With r2SCAN meta-GGA, we obtain for Sc2Ir (space group Fd-3m) a cell volume (Z = 32) of 1847 Å³ and a volume per atom of 19.24 Å³.

Calculations on NiCu (space group C2/m) with HSE06 hybrid DFT yield a unit cell volume (Z = 2) of 44.32 Å³.

With r2SCAN meta-GGA, we obtain for rock-salt SnTe (space group Fm-3m) a volume of the unit cell (8 atoms) of 257.7 Å³ and a volume per atom of 32.21 Å³.

Calculations on Cd2SeTe (space group R-3m) with DFT (PBEsol) yield a cell volume (hexagonal axes) of 296.8 Å³ and a number of formula units Z of 3.

With DFT-LDA, we obtain for HfPd2Co (space group P4/mmm) a volume of the unit cell of 56.31 Å³ and a number of formula units Z of 1.

Calculations on CaZnSi2N4 (space group I-4) with N12 yield a unit cell volume of 175.5 Å³ and a number of formula units Z of 2.

With r2SCAN meta-GGA, we obtain for YSc4AlN6 (space group Pmmm) a unit cell volume (Z = 1) of 137.9 Å³ and a volume per atom of 11.49 Å³.

Calculations on VNbMoP3 (space group R3) with DFT (PBEsol) yield a conventional cell volume (hexagonal axes) of 256.5 Å³, a number of atoms in the cell of 18 and a volume per atom of 14.25 Å³.

Calculations on Sr2Ni4Si3 (space group I-4m2) with DFT (PBEsol) yield a volume of the unit cell of 308.8 Å³ and a number of formula units Z of 2.

With DFT (PBEsol), we obtain for GeSi6C (space group Cm) a cell volume of 278.8 Å³, a number of formula units Z of 2 and a volume per atom of 17.43 Å³.

Calculations on Hg2SSe (space group R3m) with DFT-LDA yield a cell volume (hexagonal axes) of 315.8 Å³ and a number of atoms in the cell of 12.

With AM05, we obtain for AgV2Ga4 (space group I4/mmm) a unit-cell volume of 213.1 Å³ and a number of formula units Z of 2.

With r2SCAN meta-GGA, we obtain for Zn3ScAlO6 (space group R3m) a cell volume (hexagonal axes) of 368.6 Å³ and a number of atoms in the cell of 33.

With DFT (PBEsol), we obtain for FePtNi2 (space group Pmmm) a unit-cell volume (Z = 1) of 47.78 Å³ and a volume per atom of 11.94 Å³.

With r2SCANh, we obtain for chalcopyrite CuBSe2 a conventional cell volume of 269.6 Å³ and a number of atoms in the cell of 16.

With vdW-DF-C09, we obtain for HfPdS4 (space group P2/m) a volume of the unit cell of 114.5 Å³, a number of atoms in the cell of 6 and a volume per atom of 19.08 Å³.

Calculations on CsFe2P2 (space group I4/mmm) with r2SCAN+rVV10 yield a cell volume of 215.2 Å³, a number of atoms in the cell of 10 and a volume per atom of 21.52 Å³.

Calculations on Cd4SSe3 (space group Pmn21) with SevenNet-l3i5 (machine-learned potential) yield a cell volume of 464.1 Å³ and a number of formula units Z of 2.

Calculations on KNiFeF6 (space group F-43m) with r2SCAN+U yield a volume of the unit cell (36 atoms) of 489.6 Å³ and a volume per atom of 13.60 Å³.

Calculations on Cs2Au (space group I4/mmm) with r2SCAN+rVV10 yield a unit cell volume (6 atoms) of 337.8 Å³.

Calculations on CaLaCuSi2 (space group Cmcm) with r2SCAN meta-GGA yield a conventional cell volume (Z = 4) of 449.8 Å³.

Calculations on Ge-I with r2SCAN meta-GGA yield a unit cell volume of 183.1 Å³ and a number of atoms in the cell of 8.

Calculations on YSc5N6 (space group C2/m) with DFT (PBE) yield a cell volume V (24 atoms) of 289.8 Å³.

Calculations on RbLiWO4 (space group P63) with AM05 yield a cell volume V of 266.1 Å³ and a number of formula units Z of 2.

With SevenNet-0 (machine-learned potential), we obtain for BaCu2SiSe4 (space group I222) a cell volume V (Z = 2) of 407.9 Å³ and a volume per atom of 25.49 Å³.

Calculations on NiPd12Cu6 (space group R-3) with r2SCAN meta-GGA yield a cell volume V (hexagonal axes) of 784.9 Å³, a number of formula units Z of 3 and a volume per atom of 13.77 Å³.

With MACE-MPA-0 (machine-learned potential), we obtain for TiTaCo6 (space group P4/mmm) a unit cell volume (8 atoms) of 95.47 Å³.

Calculations on Al3As2Sb (space group P3m1) with PET-OMat-S (machine-learned potential) yield a unit cell volume of 154.1 Å³ and a number of formula units Z of 1.

With DFT (PBE), we obtain for Sn3Ge3Si2 (space group P3m1) a cell volume V (8 atoms) of 218.9 Å³.

With AM05, we obtain for cubic diamond (C) a unit cell volume (8 atoms) of 44.91 Å³ and a volume per atom of 5.613 Å³.

Calculations on ZrTiPtSe6 (space group P3m1) with r2SCAN+D3(BJ) yield a volume of the unit cell (9 atoms) of 206.3 Å³ and a volume per atom of 22.92 Å³.

With r2SCAN meta-GGA, we obtain for Cs2Ba4CuZn4Ge4Si25 (space group I-4) a cell volume V of 1734 Å³ and a number of atoms in the cell of 80.